r2SCAN+rVV10 shifted to the HSE06 gap run on monoclinic Re6Cs4Se13 (space group C2/c) finished: calculated onset–gap separation (E_onset − E_gap) = 0.29 eV, direct absorption onset at α = 10 μm⁻¹ = 2.77 eV, direct-transition absorption coefficient α(589 nm) = 0.51 per μm, ideal solar cell efficiency for a 0.5 μm thick absorber with direct absorption only = 16.9 %
r2SCAN shifted to the HSE06 gap run on monoclinic Ag2As2O7 (space group C2/c) finished: calculated onset–gap separation (E_onset − E_gap) = 0.04 eV, direct absorption onset at α = 10 μm⁻¹ = 2.21 eV, direct-transition absorption coefficient α(589 nm) = 0.00 per μm, ideal solar cell efficiency for a 0.5 μm thick absorber with direct absorption only = 18.0 %
r2SCAN shifted to the HSE06 gap run on GaCrS3 (space group C2/c) finished: calculated onset–gap separation (E_onset − E_gap) = 0.22 eV, direct absorption onset at α = 10 μm⁻¹ = 2.62 eV, direct-transition absorption coefficient α(589 nm) = 0.29 per μm, ideal solar cell efficiency for a 0.5 μm thick absorber with direct absorption only = 17.5 %
r2SCAN shifted to the HSE06 gap run on rhombohedral UY3Na3S8 (space group R-3m) finished: calculated onset–gap separation (E_onset − E_gap) = 0.06 eV, direct absorption onset at α = 10 μm⁻¹ = 4.66 eV, direct-transition absorption coefficient α(589 nm) = 0.00 per μm, ideal solar cell efficiency for a 0.5 μm thick absorber with direct absorption only = 5.3 %
r2SCAN shifted to the HSE06 gap run on monoclinic CdSiAsP (space group Cc) finished: calculated onset–gap separation (E_onset − E_gap) = 0.53 eV, direct absorption onset at α = 10 μm⁻¹ = 2.78 eV, direct-transition absorption coefficient α(589 nm) = 0.23 per μm, ideal solar cell efficiency for a 0.5 μm thick absorber with direct absorption only = 13.5 %
r2SCAN+rVV10 shifted to the HSE06 gap run on monoclinic ordered Ta0.5Nb0.5S2 (space group Pm) finished: calculated onset–gap separation (E_onset − E_gap) = 0.11 eV, direct absorption onset at α = 10 μm⁻¹ = 0.68 eV, direct-transition absorption coefficient α(589 nm) = 11 per μm, ideal solar cell efficiency for a 0.5 μm thick absorber with direct absorption only = 14.5 %
r2SCAN+rVV10 shifted to the HSE06 gap run on orthorhombic AgCs2Sb (space group Cmcm) finished: calculated onset–gap separation (E_onset − E_gap) = 0.22 eV, direct absorption onset at α = 10 μm⁻¹ = 2.24 eV, direct-transition absorption coefficient α(589 nm) = 3.1 per μm, ideal solar cell efficiency for a 0.5 μm thick absorber with direct absorption only = 22.7 %
r2SCAN+rVV10 shifted to the HSE06 gap run on monoclinic BaSeS3 (space group P21/m) finished: calculated onset–gap separation (E_onset − E_gap) = 0.55 eV, direct absorption onset at α = 10 μm⁻¹ = 2.97 eV, direct-transition absorption coefficient α(589 nm) = 0.020 per μm, ideal solar cell efficiency for a 0.5 μm thick absorber with direct absorption only = 11.2 %
r2SCAN shifted to the HSE06 gap + spin-orbit coupling run on SrBi2S4 (space group Cmcm) finished: calculated onset–gap separation (E_onset − E_gap) = 0.21 eV, direct absorption onset at α = 10 μm⁻¹ = 1.85 eV, direct-transition absorption coefficient α(589 nm) = 19 per μm, ideal solar cell efficiency for a 0.5 μm thick absorber with direct absorption only = 22.5 %
r2SCAN shifted to the HSE06 gap run on monoclinic TcPO5 (space group C2/c) finished: calculated onset–gap separation (E_onset − E_gap) = 0.05 eV, direct absorption onset at α = 10 μm⁻¹ = 1.30 eV, direct-transition absorption coefficient α(589 nm) = 15 per μm, ideal solar cell efficiency for a 0.5 μm thick absorber with direct absorption only = 31.2 %
r2SCAN+rVV10 shifted to the HSE06 gap run on orthorhombic In4TlBr5 (space group Immm) finished: calculated onset–gap separation (E_onset − E_gap) = 0.03 eV, direct absorption onset at α = 10 μm⁻¹ = 2.77 eV, direct-transition absorption coefficient α(589 nm) = 4.5 per μm, ideal solar cell efficiency for a 0.5 μm thick absorber with direct absorption only = 27.3 %
r2SCAN+rVV10 shifted to the HSE06 gap run on monoclinic K2GeTe4 (space group P21/c) finished: calculated onset–gap separation (E_onset − E_gap) = 0.18 eV, direct absorption onset at α = 10 μm⁻¹ = 2.13 eV, direct-transition absorption coefficient α(589 nm) = 9.5 per μm, ideal solar cell efficiency for a 0.5 μm thick absorber with direct absorption only = 22.7 %
r2SCAN shifted to the HSE06 gap run on monoclinic Sc5RbS8 (space group C2/m) finished: calculated onset–gap separation (E_onset − E_gap) = 0.53 eV, direct absorption onset at α = 10 μm⁻¹ = 3.37 eV, direct-transition absorption coefficient α(589 nm) = 0.00 per μm, ideal solar cell efficiency for a 0.5 μm thick absorber with direct absorption only = 4.6 %
r2SCAN shifted to the HSE06 gap run on rhombohedral IrInMg2O6 (space group R3) finished: calculated onset–gap separation (E_onset − E_gap) = 0.02 eV, direct absorption onset at α = 10 μm⁻¹ = 1.58 eV, direct-transition absorption coefficient α(589 nm) = 26 per μm, ideal solar cell efficiency for a 0.5 μm thick absorber with direct absorption only = 29.6 %
r2SCAN+U shifted to the HSE06 gap run on monoclinic NpUSr2O6 (space group P21/c) finished: calculated onset–gap separation (E_onset − E_gap) = 0.22 eV, direct absorption onset at α = 10 μm⁻¹ = 2.85 eV, direct-transition absorption coefficient α(589 nm) = 0.00 per μm, ideal solar cell efficiency for a 0.5 μm thick absorber with direct absorption only = 13.4 %
r2SCAN+rVV10 shifted to the HSE06 gap run on orthorhombic Ba2Ge2Te5 (space group Pna21) finished: calculated onset–gap separation (E_onset − E_gap) = 0.24 eV, direct absorption onset at α = 10 μm⁻¹ = 1.89 eV, direct-transition absorption coefficient α(589 nm) = 16 per μm, ideal solar cell efficiency for a 0.5 μm thick absorber with direct absorption only = 26.6 %